First-principles data

## Ba2Ga6O11 (space group Pnnm), Ba vacancy, site 4g at 0.03 0.15 0
r²SCAN with HSE06 band edges results
remark: further charges may be stable
no. of unpaired e⁻ (charge -1): 1
no. of unpaired e⁻ (charge -2): 0.00

## Ta3N5 (space group Cmcm), Ge on Ta's site, site 8f at 0 0.13 0.56
r²SCAN with HSE06 band edges results
no. of unpaired e⁻ (charge +3): 0.00
no. of unpaired e⁻ (charge +2): 1
no. of unpaired e⁻ (charge +1): 0.00
no. of unpaired e⁻ (charge -1): 0.00

## Be$_2$K$_2$Na$_4$O$_5$ (space group #136), Be$_\text{i}$
r²SCAN with HSE06 band edges results
remark: further charges may be stable
no. of unpaired e⁻ (charge +2): 0.00
no. of unpaired e⁻ (charge +1): 1
no. of unpaired e⁻ (charge 0): 0.00

## Cu2ZnSiTeS3 (space group Cm), N on S's site, site 2a at 0.86 0 0.71
r²SCAN with HSE06 band edges results
remark: further charges may be stable
no. of unpaired e⁻ (charge 0): 1
no. of unpaired e⁻ (charge -1): 0.00

## Ba2TiS4 (space group P21/m), interstitial Ti
r²SCAN+rVV10 with HSE06 band edges results
no. of unpaired e⁻ (charge +4): 0.00
no. of unpaired e⁻ (charge +3): 1
no. of unpaired e⁻ (charge +2): 2
no. of unpaired e⁻ (charge +1): 3
no. of unpaired e⁻ (charge 0): 4
no. of unpaired e⁻ (charge -1): 5

## Mg6ZrO8 (space group Fm-3m), Co on Zr's site
r²SCAN with HSE06 band edges results
remark: The perfect crystal gains by a distortion that a defect or a carrier set off in another calculation, so it is probably unstable at 0 K, and these numbers are for the undistorted form; Its formation energy is below zero at every Fermi level, so either the crystal takes up this defect in bulk, or a competing phase that would limit it isn't listed
no. of unpaired e⁻ (charge +1): 2
no. of unpaired e⁻ (charge 0): 1
no. of unpaired e⁻ (charge -1): 0.00
no. of unpaired e⁻ (charge -2): 3

## BiO$_6$ScSr$_2$ (space group #14), V$_\text{Sr}$
r²SCAN with HSE06 band edges results
no. of unpaired e⁻ (charge +2): 2
no. of unpaired e⁻ (charge +1): 1
no. of unpaired e⁻ (charge 0): 0.00
no. of unpaired e⁻ (charge -1): 1
no. of unpaired e⁻ (charge -2): 0.00

## Ba$_3$NaO$_6$Ta (space group #167), Na$_\text{Ba}$
r²SCAN with HSE06 band edges results
no. of unpaired e⁻ (charge +1): 0.00
no. of unpaired e⁻ (charge 0): 1
no. of unpaired e⁻ (charge -1): 0.00

## MoO$_{12}$Se$_3$Y$_2$ (space group #2), C$_\text{O}$, 2i Wyckoff site with reduced coordinates (0.08, 0.6, 0.38)
r²SCAN with HSE06 band edges results
remark: further charges may be stable
no. of unpaired e⁻ (charge +4): 0.00
no. of unpaired e⁻ (charge +2): 0.00
no. of unpaired e⁻ (charge +1): 1
no. of unpaired e⁻ (charge -2): 0.00

## CuInMg$_2$S$_4$ (space group #121), Al$_\text{Mg}$
r²SCAN with HSE06 band edges results
remark: further charges may be stable
no. of unpaired e⁻ (charge +1): 0.00
no. of unpaired e⁻ (charge 0): 1